DFT results

CaMg2Pd2Sn2 [R-3m] by DFT-r2SCAN => principal EFG component V_zz at the Sn site -2.32 ×10²¹ V/m², asymmetry parameter η of the Sn EFG tensor 0.00
Ti2Mn2Co2GeSi [No. 115] by DFT-r2SCAN => principal EFG component V_zz at the Mn site -0.138 ×10²¹ V/m², asymmetry parameter η of the Mn EFG tensor 0.46, absolute value of eQV_zz/h at the manganese nucleus 1.10 MHz, max. NQR freq. (Mn) 0.318 MHz, principal EFG component V_zz at the Co site -0.32 ×10²¹ V/m², asymmetry parameter η of the Co EFG tensor 0.72
KBe2PH2 [No. 63] by DFT-r2SCAN => principal EFG component V_zz at the K site -0.43 ×10²¹ V/m², asymmetry parameter η of the K EFG tensor 0.29, absolute value of eQV_zz/h at the potassium nucleus 0.624 MHz, max. NQR freq. (K) 0.316 MHz, principal EFG component V_zz at the Be site -0.25 ×10²¹ V/m², asymmetry parameter η of the Be EFG tensor 0.43
Lu2In [No. 194] by DFT-r2SCAN => principal EFG component V_zz at the In site 1.59 ×10²¹ V/m², asymmetry parameter η of the In EFG tensor 0.00, absolute value of eQV_zz/h at the indium nucleus 29.6 MHz, max. NQR freq. (In) 4.94 MHz
NiAsF [No. 4] by DFT-r2SCAN => principal EFG component V_zz at the Ni site 3.84 ×10²¹ V/m², asymmetry parameter η of the Ni EFG tensor 0.85, absolute value of eQV_zz/h at the nickel nucleus 15.0 MHz, max. NQR freq. (Ni) 8.38 MHz, principal EFG component V_zz at the As site -18.3 ×10²¹ V/m², asymmetry parameter η of the As EFG tensor 0.94
AgAlSnS4 [No. 74] by DFT-r2SCAN => principal EFG component V_zz at the Sn site -3.50 ×10²¹ V/m², asymmetry parameter η of the Sn EFG tensor 0.51
SrLaAgSe3 [No. 62] by r²SCAN+rVV10 => principal EFG component V_zz at the La site 2.92 ×10²¹ V/m², asymmetry parameter η of the La EFG tensor 0.64, absolute value of eQV_zz/h at the lanthanum nucleus 14.6 MHz, max. NQR freq. (La) 2.99 MHz
Mg2Rh2IrZn5 [No. 127] by DFT-r2SCAN => principal EFG component V_zz at the Mg site -3.53 ×10²¹ V/m², asymmetry parameter η of the Mg EFG tensor 0.89, absolute value of eQV_zz/h at the magnesium nucleus 17.0 MHz, max. NQR freq. (Mg) 4.57 MHz, principal EFG component V_zz at the Rh site -4.29 ×10²¹ V/m², asymmetry parameter η of the Rh EFG tensor 0.65
Th3SnN3 [No. 12] by DFT-r2SCAN => principal EFG component V_zz at the Sn site -22.3 ×10²¹ V/m², asymmetry parameter η of the Sn EFG tensor 0.48
K2Fe(PO4)2 [No. 147] by r²SCAN+U => principal EFG component V_zz at the K site -1.83 ×10²¹ V/m², asymmetry parameter η of the K EFG tensor 0.03, absolute value of eQV_zz/h at the potassium nucleus 2.67 MHz, max. NQR freq. (K) 1.34 MHz, principal EFG component V_zz at the Fe site 1.57 ×10²¹ V/m², asymmetry parameter η of the Fe EFG tensor 0.07
Sc4Rh2ZnGa [No. 166] by DFT-r2SCAN => principal EFG component V_zz at the Rh site -0.18 ×10²¹ V/m², asymmetry parameter η of the Rh EFG tensor 0.00, principal EFG component V_zz at the Zn site -0.11 ×10²¹ V/m², asymmetry parameter η of the Zn EFG tensor 0.00, absolute value of eQV_zz/h at the zinc nucleus 0.325 MHz, max. NQR freq. (Zn) 0.097 MHz
AgCuCr2O4 [P-6m2] by r²SCAN+U => principal EFG component V_zz at the Ag site -17.3 ×10²¹ V/m², asymmetry parameter η of the Ag EFG tensor 0.00, principal EFG component V_zz at the Cu site -8.02 ×10²¹ V/m², asymmetry parameter η of the Cu EFG tensor 0.00, absolute value of eQV_zz/h at the copper nucleus 42.6 MHz, max. NQR freq. (Cu) 21.3 MHz
Sc4GeS2 [No. 63] by DFT-r2SCAN => principal EFG component V_zz at the Ge site 7.09 ×10²¹ V/m², asymmetry parameter η of the Ge EFG tensor 0.96, absolute value of eQV_zz/h at the germanium nucleus 33.6 MHz, max. NQR freq. (Ge) 5.16 MHz, principal EFG component V_zz at the S site -1.33 ×10²¹ V/m², asymmetry parameter η of the S EFG tensor 0.75
SnGe2Se6 [No. 15] by r²SCAN+rVV10 => principal EFG component V_zz at the Sn site -4.17 ×10²¹ V/m², asymmetry parameter η of the Sn EFG tensor 0.57, principal EFG component V_zz at the Ge site -2.69 ×10²¹ V/m², asymmetry parameter η of the Ge EFG tensor 0.91, absolute value of eQV_zz/h at the germanium nucleus 12.8 MHz, max. NQR freq. (Ge) 1.98 MHz
Ti3Ru [Immm] by DFT-r2SCAN => principal EFG component V_zz at the Ru site 4.63 ×10²¹ V/m², asymmetry parameter η of the Ru EFG tensor 0.76, absolute value of eQV_zz/h at the ruthenium nucleus 51.5 MHz, max. NQR freq. (Ru) 14.2 MHz
Ca3Al2Si3O12 [Ia-3d] by DFT-r2SCAN => principal EFG component V_zz at the Ca site -3.72 ×10²¹ V/m², asymmetry parameter η of the Ca EFG tensor 0.11, absolute value of eQV_zz/h at the calcium nucleus 3.67 MHz, max. NQR freq. (Ca) 0.786 MHz, principal EFG component V_zz at the Al site 0.98 ×10²¹ V/m², asymmetry parameter η of the Al EFG tensor 0.00
C10H11BrN3O3Re [No. 2] by r²SCAN+rVV10 => principal EFG component V_zz at the Re site 12.2 ×10²¹ V/m², asymmetry parameter η of the Re EFG tensor 0.14, absolute value of eQV_zz/h at the rhenium nucleus 573 MHz, max. NQR freq. (Re) 171 MHz, principal EFG component V_zz at the Br site 26.8 ×10²¹ V/m², asymmetry parameter η of the Br EFG tensor 0.23
Ba12SrPd7 [R-3] by DFT-r2SCAN => principal EFG component V_zz at the Sr site 0.66 ×10²¹ V/m², asymmetry parameter η of the Sr EFG tensor 0.00, absolute value of eQV_zz/h at the strontium nucleus 4.85 MHz, max. NQR freq. (Sr) 0.808 MHz
KUSiO5(OH) [No. 4] by DFT-r2SCAN => principal EFG component V_zz at the K site 0.75 ×10²¹ V/m², asymmetry parameter η of the K EFG tensor 0.04, absolute value of eQV_zz/h at the potassium nucleus 1.10 MHz, max. NQR freq. (K) 0.549 MHz, principal EFG component V_zz at the U site 90.4 ×10²¹ V/m², asymmetry parameter η of the U EFG tensor 0.08
La5Cu2Au5 [C2/m] by DFT-r2SCAN => principal EFG component V_zz at the Cu site 6.87 ×10²¹ V/m², asymmetry parameter η of the Cu EFG tensor 0.44, absolute value of eQV_zz/h at the copper nucleus 36.6 MHz, max. NQR freq. (Cu) 18.8 MHz
CsCdCo2Cl8 [No. 2] by r²SCAN+U+rVV10 => principal EFG component V_zz at the Co site -6.24 ×10²¹ V/m², asymmetry parameter η of the Co EFG tensor 0.15, absolute value of eQV_zz/h at the cobalt nucleus 63.3 MHz, max. NQR freq. (Co) 13.5 MHz
Sr3Fe2TeO9 [P-3c1] by r²SCAN+U => principal EFG component V_zz at the Fe site 2.08 ×10²¹ V/m², asymmetry parameter η of the Fe EFG tensor 0.00, principal EFG component V_zz at the Te site 0.65 ×10²¹ V/m², asymmetry parameter η of the Te EFG tensor 0.00
La2NiRhO6 [No. 12] by r²SCAN+U => principal EFG component V_zz at the La site 14.0 ×10²¹ V/m², asymmetry parameter η of the La EFG tensor 0.93, absolute value of eQV_zz/h at the lanthanum nucleus 69.6 MHz, max. NQR freq. (La) 13.5 MHz, principal EFG component V_zz at the Ni site 0.23 ×10²¹ V/m², asymmetry parameter η of the Ni EFG tensor 0.41
PdAg [No. 59] by DFT-r2SCAN => principal EFG component V_zz at the Pd site 0.56 ×10²¹ V/m², asymmetry parameter η of the Pd EFG tensor 0.88, absolute value of eQV_zz/h at the palladium nucleus 8.94 MHz, max. NQR freq. (Pd) 2.41 MHz, principal EFG component V_zz at the Ag site -1.21 ×10²¹ V/m², asymmetry parameter η of the Ag EFG tensor 0.87